Calculated properties

[r²SCAN+D3(BJ)] α-SnO in P4/nmm, -1.2% uniaxial strain along [110]: mean transverse strain = 0.216 %
[r2SCAN] SnGeSi4 in P3m1, -0.8% uniaxial strain along [0001]: mean transverse strain = 0.146 %
[r2SCAN] V2IrC in R3m, +0.5% uniaxial strain along [11-20]: mean transverse strain = -0.119 %
[PBEsol] Co2Cu5Al in R-3m, -1.5% uniaxial strain along [0001]: mean transverse strain = 0.366 %
[r2SCAN] Rh5Pt4 in I4/mmm, +0.75% uniaxial strain along [110]: mean transverse strain = -0.256 %
[r2SCAN] MgLa2SnO6 in R-3, +0.8% uniaxial strain along [0001]: mean transverse strain = -0.162 %
[HSE06] SiC in P3m1, -2% uniaxial strain along [1-100]: mean transverse strain = 0.303 %
[rev-vdW-DF2] MnIr3O8 in R-3m, +2% uniaxial strain along [11-20]: mean transverse strain = -0.863 %